r2SCAN gives ZrMg2Ga (I4/mmm) (on the lattice of ZrIn2Ga) a minimum optical phonon frequency ω_min at the Γ point (imaginary modes negative) of 106.4 cm⁻¹.
HSE06 predicts that a randomly substituted solid solution of Bi0.429Sb3.571GeTe7 (P-3m1) has a calculated bandgap bowing coefficient b of -0.11 eV.
r2SCAN predicts that SrMgPd2Zn2 (P-3m1) has a bulk resistivity times mean free path along the axis where the product is largest of 22.3 ×10⁻¹⁶ Ω m².
HSE06 gives Hg3UF6 (P-31m) a calculated band-gap energy of 0.00 eV.